Calculated properties

r²SCAN run on YNi₂RuB (P4/mmm) finished: ε″ (interband, 3 eV) = 14, ε″ (interband, 5 eV) = 8.2
r²SCAN run on YbAl3 (Pm-3m) finished: ε″ (interband, 3 eV) = 18, ε″ (interband, 5 eV) = 6.6
r²SCAN run on Zr₃Rh₂PtAl₃ (P6̄2m) finished: ε″ (interband, 3 eV) = 16, ε″ (interband, 5 eV) = 10
r²SCAN run on Ag5Ga2Sn (Immm) finished: ε″ (interband, 3 eV) = 7.5, ε″ (interband, 5 eV) = 3.8
r²SCAN run on TbZnSn (P63/mmc) finished: ε″ (interband, 3 eV) = 16, ε″ (interband, 5 eV) = 8.5
r²SCAN run on MgPd₂ (Pnma) finished: ε″ (interband, 0.5 eV) = 47, ε″ (interband, 0.75 eV) = 35, ε″ (interband, 1 eV) = 38, ε″ (interband, 1.25 eV) = 36, ε″ (interband, 1.5 eV) = 28, ε″ (interband, 2 eV) = 17
r²SCAN run on shandite-type Rh₃Tl₂S₂ finished: ε″ (interband, 0.5 eV) = 16, ε″ (interband, 0.75 eV) = 16, ε″ (interband, 1 eV) = 29, ε″ (interband, 1.25 eV) = 37, ε″ (interband, 1.5 eV) = 29, ε″ (interband, 2 eV) = 13
r²SCAN run on Ti₅Ge₂Sb₂ (Cmce) finished: ε″ (interband, 0.5 eV) = 65, ε″ (interband, 0.75 eV) = 48, ε″ (interband, 1 eV) = 35, ε″ (interband, 1.25 eV) = 24, ε″ (interband, 1.5 eV) = 20, ε″ (interband, 2 eV) = 13
r²SCAN run on Mg₂Rh₂Zn₃ (C2/m) finished: ε″ (interband, 0.5 eV) = 43, ε″ (interband, 0.75 eV) = 56, ε″ (interband, 1 eV) = 36, ε″ (interband, 1.25 eV) = 25, ε″ (interband, 1.5 eV) = 22, ε″ (interband, 2 eV) = 17
r²SCAN run on FePt₂ (Immm) finished: ε″ (interband, 3 eV) = 16, ε″ (interband, 5 eV) = 6.3
r²SCAN run on RuPt₄ (R3̄m) finished: ε″ (interband, 0.5 eV) = 216, ε″ (interband, 0.75 eV) = 126, ε″ (interband, 1 eV) = 87, ε″ (interband, 1.25 eV) = 47, ε″ (interband, 1.5 eV) = 33, ε″ (interband, 2 eV) = 25
r²SCAN+rVV10 run on Cs3Pb2Br9 (P-3m1) finished: ε″ (interband, 0.5 eV) = 14, ε″ (interband, 0.75 eV) = 4.9, ε″ (interband, 1 eV) = 2.1, ε″ (interband, 1.25 eV) = 1.1, ε″ (interband, 1.5 eV) = 3.0, ε″ (interband, 2 eV) = 1.2